Computed values

DFT (PBEsol) run on In2PAs [P-4m2] finished: unit cell volume = 107.0 Å³, number of atoms in the cell = 4
r2SCAN+rVV10 run on ZrSe4 [P-1] finished: unit cell volume (Z = 6) = 744.6 Å³, volume per atom = 24.82 Å³
r2SCAN meta-GGA run on Ac(CN2)F [Cmcm] finished: unit cell volume (Z = 4) = 289.6 Å³, volume per atom = 14.48 Å³
rev-vdW-DF2 run on GeTiO3 [P4mm] finished: unit cell volume (Z = 1) = 63.10 Å³
WC run on cubic BaF2 finished: unit cell volume = 235.5 Å³, number of atoms in the cell = 12, volume per atom = 19.63 Å³
DFT (PBEsol) run on A15 Mo3Al finished: conventional cell volume = 119.2 Å³, number of formula units Z = 2, volume per atom = 14.90 Å³
DFT (PBEsol) run on tetragonal CaMg2NBi [No. 123] finished: unit cell volume = 94.45 Å³, number of atoms in the cell = 5
r2SCAN+rVV10 run on ZnIn2S4 [P2/m] finished: unit cell volume = 320.0 Å³, number of atoms in the cell = 14
SevenNet-l3i5 (machine-learned potential) run on tetragonal BaCaFe2O6 [No. 123] finished: unit-cell volume = 122.0 Å³, number of formula units Z = 1
r2SCAN meta-GGA run on orthorhombic Fr2ZnCdAs2 [No. 38] finished: unit cell volume = 411.4 Å³, number of formula units Z = 2
EAM (force field) run on monoclinic Pt7Cu3 [No. 5] finished: unit cell volume (Z = 2) = 275.6 Å³
SevenNet-0 (machine-learned potential) run on rhombohedral Bi2FeAlO6 [No. 146] (remark: not the ground state) finished: volume of the unit cell (hexagonal axes) = 359.0 Å³, number of formula units Z = 3